Within rev-vdW-DF2, Al2InGaSe2S2 (P1) (remark: doubtful: it relaxed to a cell whose proportions differ from the given one's by over 8%) is found to have a unit cell volume of 580.7 Å³, a number of atoms in the cell of 24 and a volume per atom of 24.20 Å³.
Within HSEsol, CuBC4N4 (P-43m) is found to have a unit cell volume of 156.4 Å³ and a number of formula units Z of 1.
GaBAsSb (Pmm2) was studied in DFT (LDA), where its unit cell volume (4 atoms) equals 79.08 Å³.
HoCCl6 (P6_3/m) was studied in r²SCAN+rVV10, where its conventional cell volume (16 atoms) equals 503.8 Å³ and its volume per atom equals 31.49 Å³.
Within DFT (r2SCAN), ScCuOTe (Pmm2) is found to have a conventional cell volume of 73.48 Å³, a number of atoms in the cell of 4 and a volume per atom of 18.37 Å³.
Within r²SCAN+rVV10, LiGaH4 (I4_1/a) is found to have a unit-cell volume of 227.5 Å³ and a number of formula units Z of 4.
bcc Sn was studied in DFT-PBEsol, where its unit cell volume equals 52.24 Å³, its number of atoms in the cell equals 2 and its volume per atom equals 26.12 Å³.
LaInSe2 (Pmn21) was studied in DFT (LDA), where its unit-cell volume equals 203.4 Å³ and its number of atoms in the cell equals 8.
Sr2AsI (R-3m) was studied in hybrid DFT (HSE06), where its unit-cell volume (hexagonal axes) equals 435.7 Å³ and its number of formula units Z equals 3.
Within DFT (LDA), NbS2 (Pa-3) is found to have a unit cell volume of 217.0 Å³ and a number of atoms in the cell of 12.
wurtzite BP (P6_3mc) was studied in MACE-MPA-0 (machine-learned potential), where its volume of the unit cell (4 atoms) equals 47.15 Å³.
Within DFT-PBEsol, CaY2O4 (Cmcm) is found to have a unit cell volume of 387.6 Å³ and a number of formula units Z of 4.
Within r²SCAN+rVV10, MgCd4O5 (I-4) is found to have a volume of the conventional unit cell of 302.1 Å³, a number of formula units Z of 2 and a volume per atom of 15.11 Å³.
Within PET-OMat-S (machine-learned potential), MnFeCoNi9 (Amm2) is found to have a volume of the conventional unit cell (24 atoms) of 265.2 Å³.
rutile NiO2 was studied in DFT (r2SCAN), where its cell volume equals 52.02 Å³, its number of atoms in the cell equals 6 and its volume per atom equals 8.670 Å³.
La2CoPd (Amm2) was studied in DFT (r2SCAN), where its volume of the unit cell (8 atoms) equals 194.7 Å³ and its volume per atom equals 24.34 Å³.
rhombohedral S (R-3) was studied in vdW-DF3-opt2, where its unit cell volume (hexagonal axes) equals 400.3 Å³ and its number of atoms in the cell equals 18.
HoPtSb (F-43m) was studied in DFT (r2SCAN), where its unit cell volume equals 280.9 Å³ and its number of formula units Z equals 4.
Within r²SCAN+U, Ru2VO6 (C2/m) is found to have a unit cell volume of 179.6 Å³ and a number of atoms in the cell of 18.
Pt3AgCu4 (P2/m) was studied in DFT-PBEsol, where its unit-cell volume (8 atoms) equals 108.5 Å³ and its volume per atom equals 13.56 Å³.
Within DFT-PBEsol, ordered Zr3In0.5Al0.5 (Pm-3) is found to have a cell volume V of 168.8 Å³ and a number of atoms in the cell of 8.
La3SbAsO (P2_1/m) was studied in r²SCAN+rVV10, where its unit-cell volume (Z = 2) equals 358.2 Å³.
Ba2HgWO6 (Fm-3m) was studied in r²SCANh, where its unit cell volume equals 600.4 Å³ and its number of atoms in the cell equals 40.
Within DFT-PBEsol, V3Si4As2 (C222) is found to have a conventional cell volume of 237.0 Å³ and a number of atoms in the cell of 18.